DFT results

Formula; Symmetry; Functional; Unit cell volume [Å³]; Number of formula units Z
1T-TiLiS2; P-3m1, No. 164; SevenNet-l3i5 (machine-learned potential); 64.03; 1